r2SCAN with HSE06 band edges predicts that Ru2Si on Si(001), with segregated Sr (remark: this method failed its lab check) has a ΦBn of 0.18 eV and a ΦBp of 0.93 eV.

r2SCAN with HSE06 band edges predicts that ZnSe (110) covered by TiSi (remark: this method failed a lab check: a barrier's change between two contacts on one III–V crystal; this method failed a lab check: a barrier's change between two nitrides or other such compounds on Si or Ge) has a ΦBn of 0.68 eV and a ΦBp of 1.61 eV.

r2SCAN+rVV10 with HSE06 band edges gives the CuAl (001) (C2/m)/Sr₂ZnN₂ (001) (I4/mmm) interface (remark: this method failed a lab check: a barrier's change between two metals on one substrate) a ΦBn of 0.80 eV and a ΦBp of 0.82 eV.

r2SCAN+rVV10 with HSE06 band edges predicts that I4/m Ti5Se4(100) on Imma Zn2SnO4(010) [spinel (110)] (remark: this method failed a lab check: a barrier's change between two metals on one substrate) has a ΦBn of 0.0256 eV and a ΦBp of 2.79 eV.

r2SCAN+rVV10 with HSE06 band edges predicts that the LaNi₂ (111) (Fd3̄m)/BN (0001) (P6₃/mmc) interface (remark: this method failed a lab check: a barrier's change between two metals on one substrate) has a ΦBn of 1.49 eV and a ΦBp of 4.03 eV.

r2SCAN+rVV10 with HSE06 band edges gives Re(0001) on HfSiO4(101) (zircon structure) a ΦBn of 3.50 eV.

r2SCAN+rVV10 with HSE06 band edges gives the TiN (100) (Fm3̄m)/CoCr₂O₄ (100) (Fd3̄m) interface (remark: this method failed a lab check: a barrier's change between two metals on one substrate) a ΦBn of 1.91 eV and a ΦBp of 1.94 eV.

r2SCAN+rVV10 with HSE06 band edges gives the WSi₂ (001) (I4/mmm)/HfS₂ (0001) (P3̄m1) interface (remark: this method failed a lab check: a barrier's change between two metals on one substrate) a ΦBn of 0.22 eV and a ΦBp of 1.63 eV.

r2SCAN with HSE06 band edges predicts that AlGaSb₂ (110) covered by Pt₅Ga₃ (remark: this method failed its lab check) has a ΦBn of 0.53 eV and a ΦBp of 0.32 eV.

r2SCAN+rVV10 with HSE06 band edges predicts that the Au (100) (Fm3̄m)/RuTe₂ (100) (Pa3̄) interface (remark: this method failed a lab check: a barrier's change between two metals on one substrate) has a ΦBn of -0.313 eV and a ΦBp of 1.01 eV.

r2SCAN with HSE06 band edges predicts that Ge (111) covered by YGa (remark: this method failed its lab check) has a ΦBn of 0.49 eV and a ΦBp of 0.16 eV.

r2SCAN+rVV10 with HSE06 band edges predicts that Fm-3m Pd(110) on Fm-3m CrN(100) (remark: this method failed a lab check: a barrier's change between two metals on one substrate) has a ΦBn of 0.44 eV and a ΦBp of 1.18 eV.

r2SCAN+rVV10 with HSE06 band edges gives the V₈N (110) (P4₂/mnm)/CoSb₃ (110) (Im3̄) interface (remark: this method failed a lab check: a barrier's change between two metals on one substrate) a ΦBn of 0.587 eV and a ΦBp of 0.207 eV.

r2SCAN+rVV10 with HSE06 band edges gives the TaMoN (001) (P4/nmm)/TbNiSb (110) (F4̄3m) interface, fit 3 (remark: this method failed a lab check: a barrier's change between two metals on one substrate; 4f levels left out) a ΦBn of 0.145 eV and a ΦBp of 0.303 eV.

r2SCAN+rVV10 with HSE06 band edges predicts that the Ir (001)/HfO₂ (1̄11) (baddeleyite structure) interface has a ΦBn of 2.69 eV.

r2SCAN+rVV10 with HSE06 band edges predicts that the ZrH₂ (101) (I4/mmm)/Ba₄As₂O (101) (I4/mmm) interface (remark: this method failed a lab check: a barrier's change between two metals on one substrate) has a ΦBn of -0.07 eV and a ΦBp of 1.20 eV.

r2SCAN with hybrid band edges predicts that the interface between a-Dy₀.₉Hf₀.₁O₁.₅₅ and GaP (remark: a learned potential made the glass; this method failed its lab check; 4f levels left out) has a conduction band offset (CBO, Dy₀.₉Hf₀.₁O₁.₅₅ relative to GaP) of 1.141 eV and a valence band offset (VBO, hole barrier) of 2.152 eV.

r2SCAN with HSE06 band edges gives BP (001) covered by Rh (remark: this method failed a lab check: a barrier's change between two contacts on one III–V crystal; this method failed a lab check: a barrier's change between two nitrides or other such compounds on Si or Ge) a ΦBn of 1.36 eV and a ΦBp of 0.59 eV.

r2SCAN+rVV10 with HSE06 band edges gives the Nb (110) (Im3̄m)/ZrO₂ (110) (P2₁/c) interface, fit 2 (remark: this method failed a lab check: a barrier's change between two metals on one substrate) a ΦBn of 1.05 eV and a ΦBp of 4.15 eV.

r2SCAN+rVV10 with HSE06 band edges gives the HoS (100) (Fm3̄m)/WSe₂ (0001) (P6₃/mmc) interface (remark: this method failed a lab check: a barrier's change between two metals on one substrate; 4f levels left out) a ΦBn of 0.37 eV and a ΦBp of 1.04 eV.

r2SCAN+rVV10 with HSE06 band edges predicts that the V₂AlC (0001) (P6₃/mmc)/ZnSiN₂ (010) (Pna2₁) interface (remark: this method failed a lab check: a barrier's change between two metals on one substrate) has a ΦBn of 1.84 eV and a ΦBp of 3.04 eV.

r2SCAN+rVV10 with HSE06 band edges predicts that the HfTe₃ (001) (P2₁/m)/BaMg₂P₂ (0001) (P3̄m1) interface (remark: this method failed a lab check: a barrier's change between two metals on one substrate) has a ΦBn of 1.56 eV and a ΦBp of 0.201 eV.

r2SCAN+rVV10 with HSE06 band edges gives the PtTe₂ (0001) (P3̄m1)/Ag₂BaSnS₄ (010) (I222) interface (remark: this method failed a lab check: a barrier's change between two metals on one substrate) a ΦBn of 0.547 eV and a ΦBp of 0.773 eV.

r2SCAN+rVV10 with HSE06 band edges gives the Ag (111)/NaF (110) (rock salt type) interface a ΦBn of 3.78 eV.

r2SCAN+rVV10 with HSE06 band edges predicts that the VRh₃ (111) (Pm3̄m)/SnS₂ (0001) (P3̄m1) interface (remark: this method failed a lab check: a barrier's change between two metals on one substrate) has a ΦBn of 0.72 eV and a ΦBp of 1.57 eV.

r2SCAN+rVV10 with HSE06 band edges predicts that the YP (100) (Fm3̄m)/Ta₃N₅ (001) (Cmcm) interface (remark: this method failed a lab check: a barrier's change between two metals on one substrate) has a ΦBn of 0.66 eV and a ΦBp of 1.58 eV.

r2SCAN+rVV10 with HSE06 band edges predicts that the Cd (0001)/Si₃N₄ (0001) (α-silicon nitride structure) interface has a ΦBn of 2.51 eV.

r2SCAN with HSE06 band edges gives Li on InP(110) (remark: this method failed a lab check: a barrier's change between two contacts on one III–V crystal; this method failed a lab check: a barrier's change between two nitrides or other such compounds on Si or Ge) a ΦBn of -0.73 eV and a ΦBp of 2.06 eV.

r2SCAN with HSE06 band edges gives 4H-SiC (0001) covered by InBi (remark: this method failed its lab check) a ΦBn of 1.24 eV and a ΦBp of 1.90 eV.

r2SCAN with HSE06 band edges gives ZnO (0001̄) covered by Re₂P (remark: this method failed its lab check) a ΦBn of -0.08 eV and a ΦBp of 2.58 eV.

r2SCAN+rVV10 with HSE06 band edges gives the Fe (100) (Im3̄m)/BaHfN₂ (001) (P4/nmm) interface (remark: this method failed a lab check: a barrier's change between two metals on one substrate) a ΦBn of 0.127 eV and a ΦBp of 2.01 eV.

r2SCAN+rVV10 with HSE06 band edges predicts that the Ag (111) (Fm3̄m)/SrZnO₂ (001) (Pnma) interface (remark: this method failed a lab check: a barrier's change between two metals on one substrate) has a ΦBn of 0.97 eV and a ΦBp of 2.89 eV.